First-principles data

- Mg2Sc2Te5 (Cm, #8): r²SCAN+rVV10 conventional cell volume 2102 Å³, number of formula units Z 8, volume per atom 29.19 Å³
- Hf2OsSi2 (P4/mbm, #127): DFT-r2SCAN unit cell volume 161.9 Å³, number of formula units Z 2
- BeCdGeS4 (I-4, #82): DFT-HSE06 unit cell volume (Z = 2) 294.3 Å³
- orthorhombic perovskite LaCrO3: r²SCAN+U volume of the conventional unit cell 236.0 Å³, number of atoms in the cell 20